Simulation summary

r²SCAN predicts that trigonal LiLaAlGe₂ [P3m1] has a magnetic moment of 0.00 μB per formula unit. GGA-PBEsol gives monoclinic CoRh₄PtNi₂ [Cm] (remark: another spin order may be lower) a magnetic moment of 4.57 μB per formula unit. rVV10 predicts that CoRh3O8 [R-3m] (remark: another spin order may be lower) has a magnetic moment of 1.36 μB per formula unit. r²SCAN gives LiGaTeS [Pna21] a magnetic moment of 0.00 μB per formula unit. PBEsol+SOC predicts that rhombohedral Fe₂Co₂Si [R-3m] has a magnetic moment of 6.85 μB per formula unit. r²SCAN gives PbTiO3 [R-3] a magnetic moment of 0.00 μB per formula unit. r2SCAN+rVV10 predicts that cubic Ac₃BiO [Pm-3m] has a magnetic moment of 0.00 μB per formula unit. r2SCAN+rVV10 gives tetragonal MgCd₂ZnS₄ [I-4] a magnetic moment of 0.00 μB per formula unit.